Computed values

With r²SCAN, we obtain for Ta$_3$Be$_2$B$_4$ (C2/m) an energy above hull of 0.0 meV/atom, a cohesive energy of 6.99 eV/atom, a states at Fermi level of 0.17 per eV per atom, an unenhanced Sommerfeld coefficient of 3.51 mJ/(mol K²), a density of 11.64 g/cm³ and a formation energy with spin-orbit coupling of -0.733 eV/atom.
With r²SCAN, we obtain for GdAuSn (P6$_3$mc) an energy above hull of 33 meV/atom, a cohesive energy of 4.45 eV/atom, a states at Fermi level of 0.12 per eV per atom, an unenhanced Sommerfeld coefficient of 0.84 mJ/(mol K²), a density of 10.94 g/cm³ and a formation energy with spin-orbit coupling of -0.899 eV/atom.
With r2SCAN, harmonic, we obtain for ThPtAl6 (P4/mmm) (element: Al) a ratio of the lowest phonon gap's upper edge to its lower (1 if there is no gap) by r2SCAN of 1.21, a zero-point energy by r2SCAN of 42.1 meV per atom, a vibrational entropy at 298 K by r2SCAN of 228.0 J/(mol K), a mean frequency of Al's vibrations by r2SCAN of 272 cm⁻¹, a mean force constant of Al by r2SCAN of 129 N/m and a root-mean-square displacement of Al along one axis at 0 K by r2SCAN of 0.0518 Å.
With r²SCAN, we obtain for Hf$_6$FeP$_2$ (P$\bar{6}$2m) an energy above hull of 85 meV/atom, a cohesive energy of 6.23 eV/atom, a states at Fermi level of 0.63 per eV per atom, an unenhanced Sommerfeld coefficient of 13.41 mJ/(mol K²), a density of 12.23 g/cm³ and a formation energy with spin-orbit coupling of -0.718 eV/atom.
Calculations on SrAgAl6 (P4/mmm) with r²SCAN yield an energy above hull of 23 meV/atom, a cohesive energy of 3.45 eV/atom, a states at Fermi level of 0.31 per eV per atom, an unenhanced Sommerfeld coefficient of 5.92 mJ/(mol K²) and a density of 3.59 g/cm³.
With r2SCAN+rVV10, we obtain for Sn$_5$S$_6$ (C2/m) an energy above hull of 91 meV/atom, a cohesive energy of 3.68 eV/atom, a states at Fermi level of 0.31 per eV per atom, an unenhanced Sommerfeld coefficient of 8.1 mJ/(mol K²), a density of 4.88 g/cm³ and a formation energy with spin-orbit coupling of -0.421 eV/atom.
With r²SCAN, we obtain for MoGeAs (C2/m) an energy above hull of 55 meV/atom, a cohesive energy of 4.29 eV/atom, a states at Fermi level of 0.11 per eV per atom, an unenhanced Sommerfeld coefficient of 0.78 mJ/(mol K²) and a density of 8.00 g/cm³.
Calculations on Ca$_2$Ni$_3$RhAs$_4$ (P$\bar{4}$m2) with r²SCAN yield an energy above hull of 25 meV/atom, a cohesive energy of 4.25 eV/atom, a states at Fermi level of 0.55 per eV per atom, an unenhanced Sommerfeld coefficient of 12.9 mJ/(mol K²) and a density of 6.60 g/cm³.
With r²SCAN, we obtain for PdPt5Cu6 (P2/m) an energy above hull of 25 meV/atom, a cohesive energy of 4.80 eV/atom, a states at Fermi level of 0.71 per eV per atom, an unenhanced Sommerfeld coefficient of 20.0 mJ/(mol K²), a density of 15.07 g/cm³ and a formation energy with spin-orbit coupling of -0.138 eV/atom.
With PBEsol+DMFT, we obtain for Ta$_3$Mo (C2/m) an electronic heat capacity coefficient γ of 9.588 mJ/(mol K²).
Calculations on YbPdGa$_2$ (Cmcm) with r²SCAN yield a vibrational entropy (50 K) of 24.0 J/(mol K), a vibrational entropy (100 K) of 66.4 J/(mol K), a vibrational entropy (200 K) of 126.0 J/(mol K), a vibrational entropy (298 K) of 164.0 J/(mol K), a vibrational entropy (600 K) of 232.4 J/(mol K) and a vibrational entropy (1000 K) of 283.2 J/(mol K).
Calculations on the (001) Ir$_2$Rh surface (Immm) (4.0-Å-thick slab) with PBEsol+DMFT yield an electronic heat capacity coefficient γ of 21.933 mJ/(mol K²).
With PBEsol+DMFT, we obtain for ZrRu2SiGe (I4mm) an electronic heat capacity coefficient γ of 4.390 mJ/(mol K²).
With PBEsol+DMFT, we obtain for NbSnSeTe$_3$ (P3m1) an electronic heat capacity coefficient γ of 16.350 mJ/(mol K²).
With r²SCAN, we obtain for Cr3Fe3GeAs2 (P-62m) an energy above hull of 114 meV/atom, a cohesive energy of 3.89 eV/atom, a states at Fermi level of 0.63 per eV per atom, an unenhanced Sommerfeld coefficient of 13.41 mJ/(mol K²) and a density of 7.08 g/cm³.
Calculations on La$_6$Pd$_6$P$_{17}$ (I$\bar{4}$3m) with r²SCAN yield an energy above hull of 3 meV/atom, a cohesive energy of 4.69 eV/atom, a states at Fermi level of 0.22 per eV per atom, an unenhanced Sommerfeld coefficient of 15.1 mJ/(mol K²) and a density of 5.77 g/cm³.
Calculations on Y3Ga5O12 (Ia-3d) with r²SCAN yield an isochoric heat capacity (50 K) of 42 J/(mol K), an isochoric heat capacity (100 K) of 142 J/(mol K), an isochoric heat capacity (200 K) of 298 J/(mol K), an isochoric heat capacity (298 K) of 380 J/(mol K), an isochoric heat capacity (600 K) of 462 J/(mol K) and an isochoric heat capacity (1000 K) of 484 J/(mol K).
Calculations on Ti$_3$Mn (Immm) with PBEsol+DMFT yield an electronic heat capacity coefficient γ of 9.616 mJ/(mol K²).
Calculations on Sr$_3$NiScO$_6$ (C2/c) with r2SCAN+U yield a volume at 300 K of 13.45 Å³/atom, a density at 300 K of 5.19 g/cm³, a static bulk modulus of 121 GPa, a bulk modulus at 0 K of 118 GPa, a bulk modulus at 300 K of 115 GPa and a heat capacity at constant pressure at 300 K of 231 J/(mol K).
With r2SCAN+U+rVV10, we obtain for W$_2$NCl$_8$ (P$\bar{1}$) an isochoric heat capacity (50 K) of 81 J/(mol K), an isochoric heat capacity (100 K) of 152 J/(mol K), an isochoric heat capacity (200 K) of 220 J/(mol K), an isochoric heat capacity (298 K) of 245 J/(mol K), an isochoric heat capacity (600 K) of 266 J/(mol K) and an isochoric heat capacity (1000 K) of 272 J/(mol K).
With r2SCAN+rVV10, we obtain for RbSmS$_2$ (R$\bar{3}$m) an isochoric heat capacity (50 K) of 34.4 J/(mol K), an isochoric heat capacity (100 K) of 66.0 J/(mol K), an isochoric heat capacity (200 K) of 88.4 J/(mol K), an isochoric heat capacity (298 K) of 94.4 J/(mol K), an isochoric heat capacity (600 K) of 98.4 J/(mol K) and an isochoric heat capacity (1000 K) of 99.2 J/(mol K).
Calculations on Ba$_3$Sc$_2$S$_6$ (I4/mmm) with r2SCAN+rVV10 yield a vibrational entropy (50 K) of 51 J/(mol K), a vibrational entropy (100 K) of 141 J/(mol K), a vibrational entropy (200 K) of 283 J/(mol K), a vibrational entropy (298 K) of 381 J/(mol K), a vibrational entropy (600 K) of 564 J/(mol K) and a vibrational entropy (1000 K) of 703 J/(mol K).
Calculations on Ti$_2$GaN (P6$_3$/mmc) with PBEsol+DMFT yield an electronic heat capacity coefficient γ of 4.912 mJ/(mol K²).
With r²SCAN, we obtain for Yb4Os6O19 (I23) an energy above hull of 27 meV/atom, a cohesive energy of 5.72 eV/atom, a states at Fermi level of 0.83 per eV per atom, an unenhanced Sommerfeld coefficient of 56.8 mJ/(mol K²), a density of 10.02 g/cm³ and a formation energy with spin-orbit coupling of -1.915 eV/atom.